VCrGaN (P63mc)
functional: r²SCAN
largest atomic magnetic moment: 2.16 μ_B
saturation magnetization: 0.00 T
unsigned degree of spin polarisation at E_F: 0.00 %
energy gain of the FM state over the most stable alternative spin configuration: -55 meV per magnetic atom

NiPd2O3 (Cccm)
functional: r2SCAN+U
largest atomic magnetic moment: 1.60 μ_B
saturation magnetization: 0.00 T
energy gain of the FM state over the most stable alternative spin configuration: -13 meV per magnetic atom